Formula; Space group; Theory; Result
ZnVP2O7; P21/c; r²SCAN+U; volume of the unit cell (44 atoms) 494.1 Å³
La2O3; P-4m2; SevenNet-l3i5 (machine-learned potential); volume of the unit cell (5 atoms) 94.01 Å³